Formula & Space group & System & Functional & Calculated band gap of the band structure used (negative for band overlap) [eV] \\
\hline
rhombohedral BiLiTe2 & R-3m & temperature: 300, doping: 19 & r²SCAN's bands with HSE06's correction to the gap (without spin-orbit coupling) & 1.59 \\